crystal	theory	remark	minimum thermal conductivity at 300 K (Cahill-Pohl model) [W/(m K)]	glass-limit thermal conductivity from Cahill's formula for T ≫ ΘD [W/(m K)]	longitudinal sound speed cL [km s⁻¹]	transverse speed of sound [km s⁻¹]
Ti0.74Nb0.2Bi0.06O2.07 glass	r2SCAN+rVV10	a learned potential made the glass	1.1	1.3	5.84	3.09
SiYOxNy glass (Si:Y = 95:5, O:N = 30:70)	r2SCAN+rVV10	a learned potential made the glass	1.5	2.1	8.84	5.07
SiNH glass (atomic ratio Si:N:H = 40:50:10, 2.869 g/cm3)	r2SCAN+rVV10	a learned potential made the glass	1.6	2.5	9.95	5.82
Zr0.66Al0.22Ti0.12O1.89 glass	r2SCAN+rVV10	a learned potential made the glass	1.2	1.4	6.31	3.35